Computed values

Compound & Symmetry & System & Method & Remark & Result & experiment \\
\hline
K2CuIn3Se6 & #15 & at the r2SCAN+rVV10 geometry & PBE0 & - & computed band gap Eg 2.50 eV & - \\
Y2Cu6Zn & #164 & - & r2SCAN meta-GGA & metallic, and in good metals electrons carry most of the heat & K/G 3.89; vl 4.34 km/s; transverse sound velocity 1.90 km/s; mean sound speed 2.15 km/s; θ_Debye 255 K; minimal lattice thermal conductivity (k_min) 0.72 W m-1 K-1 & - \\
crystalline Ti3NbC4 on amorphous Al2O3 & - & - & r2SCAN meta-GGA & a learned potential made the glass & work function of the metal surface exposed by separating the interface 3.935 eV; unrelaxed interfacial separation energy per unit area 1.183 J m⁻² & - \\
InGaZrBr6 & #163 & - & r²SCAN+rVV10 & - & hole effective mass in the ab plane 0.78 m0; hole effective mass along the c axis 3.5 m0 & - \\
CuAu-ordered CuAlSe2 & #115 & p-type transport & HSE06 + SOC & - & max. power factor/τ (T = 300 K) 9.7 ×10¹⁰ W/(m K² s); max. power factor/τ (T = 600 K) 30 ×10¹⁰ W/(m K² s); max. power factor/τ (T = 900 K) 56 ×10¹⁰ W/(m K² s) & - \\
NbNi3 & #11 & - & MACE-MPA-0 (machine-learned potential) & without LO-TO splitting & maximum zone-center phonon frequency (no LO-TO splitting) 249 cm^-1 & - \\
LaNi3CuZn & P2/m & - & r2SCAN meta-GGA & - & average La Bader charge 1.41 e; average Ni Bader charge -0.37 e; average Cu Bader charge -0.28 e; average Zn Bader charge -0.02 e & - \\
ScNiAs & #216 & in the ScPdAs lattice & DFT (PBEsol) & - & softest optical mode frequency at q = 0 (negative if unstable) 154.3 cm^-1 & - \\
MgCd2Cl6 & #12 & - & r²SCAN+rVV10 & - & in-plane electron effective mass 0.41 m0; electron effective mass mn* (density of states) 0.43 m0; effective density of states in the conduction band at 300 K 7.1e+18 cm⁻³; energy separation to the next conduction band 1.02 eV; hole effective mass 2.1 m0; in-plane hole effective mass m*h,∥ 2.6 m0 & - \\
YTi17Ir18 & #123 & - & r2SCAN meta-GGA & - & ρ_calc 13.32 g/cm³; signed distance to the hull of all other phases (positive above) 39 meV atom⁻¹; cohesive energy per atom 6.81 eV per atom; density of states at the Fermi level 0.78 per eV per atom & - \\
FeNi2 & #8 & - & r2SCAN meta-GGA & - & orbital-resolved DOS at EF for Fe 3d (eV⁻¹ per Fe atom) 0.51; orbital-resolved DOS at EF for Ni 3d (eV⁻¹ per Ni atom) 0.77 & - \\
Re3Se4F & #2 & - & r²SCAN+rVV10 & - & rigidity modulus 26 GPa; modulus of elasticity 64 GPa & - \\
Nb5VIr2 & #115 & 193Ir Mössbauer resonance & r2SCAN meta-GGA & - & δIS (Ir, rel. to Ir metal) 1.76 mm/s & - \\
2H delafossite CuFeO2 & - & - & r²SCAN+U & - & E_f -1.27 eV per atom & CuFeO2 (R-3m): formation enthalpy -127.3 kcal/mol (single crystal, 298 K) \\
tetragonal CuAl2(110) on cubic CsBr(110) & - & - & r²SCAN+rVV10 with HSE06 band edges & this method failed a lab check: a barrier's change between two metals on one substrate & Ec − EF at the interface 2.17 eV; EF − Ev at the interface 3.40 eV & - \\
Fe3O4 & Cmcm & - & DFT (PBEsol) & not the ground state & density of electronic states g(E) within roughly 0.4 eV on either side of the Fermi level 0.932 states/eV per atom; electron spin polarization in an energy window around EF -51.30 %; largest atomic spin magnetic moment 3.284 μB & Fe3O4 (Fd-3m): ordered moment 3.82 μB (for Fe, A site, polarized neutron diffraction) \\